Calculated properties

Calculations on RuPbO3 in Pm-3m with DFT-LDA (remark: doubtful) yield a unit cell volume (Z = 1) of 59.66 Å³.

Calculations on GaCo2Ca2Si3 in Amm2 with r²SCAN yield a cell volume (16 atoms) of 273.9 Å³ and a volume per atom of 17.12 Å³.

With HSE, we obtain for Lu4ZrGe2O12 in C2/m a volume of the unit cell (Z = 2) of 446.9 Å³ and a volume per atom of 11.76 Å³.

With r2SCAN+rVV10, we obtain for calcium manganite in R-3 a unit cell volume (hexagonal axes, Z = 6) of 340.8 Å³.

With GFN1-xTB (tight binding), we obtain for W2SnMoS8 in P3m1 (remark: doubtful: it relaxed to a cell whose proportions differ from the given one's by over 8%) a cell volume (Z = 1) of 204.8 Å³ and a volume per atom of 17.07 Å³.

Calculations on Al2CuIr2FeZr2 in P-4m2 with r²SCAN yield a cell volume (Z = 1) of 123.1 Å³.

Calculations on Zr3MgN4 in I4/mmm with GGA-PBEsol yield a cell volume of 183.4 Å³, a number of formula units Z of 2 and a volume per atom of 11.46 Å³.

Calculations on cobalt distannide in Fm-3m with DFT-LDA yield a volume of the unit cell (Z = 4) of 223.9 Å³ and a volume per atom of 18.66 Å³.

Calculations on AgCu3Cs4 in Pmm2 with GGA-PBEsol yield a unit cell volume (8 atoms) of 299.3 Å³.

With r²SCAN, we obtain for Zn2Rh4KP2 in P4/mmm a unit cell volume of 153.5 Å³ and a number of formula units Z of 1.

With r²SCAN, we obtain for PdRh2B2 in Cc a unit cell volume of 227.0 Å³, a number of atoms in the cell of 20 and a volume per atom of 11.35 Å³.

Calculations on BiIrSe in P213 with HSE06+D3 yield a unit cell volume (12 atoms) of 240.6 Å³.

With r²SCAN, we obtain for NbTiCa2O6 in P4/mmm a cell volume V of 121.8 Å³, a number of atoms in the cell of 10 and a volume per atom of 12.18 Å³.

With r²SCAN, we obtain for SnPt2Sc in P6_3/mmc a unit cell volume of 149.1 Å³, a number of atoms in the cell of 8 and a volume per atom of 18.64 Å³.

With r2SCAN+rVV10, we obtain for Pb2CsBSe4 in R3 a cell volume V (hexagonal axes, 72 atoms) of 2298 Å³.

With GGA-PBEsol, we obtain for ZnCd3Se4 in C2/m a cell volume V of 344.5 Å³ and a number of formula units Z of 2.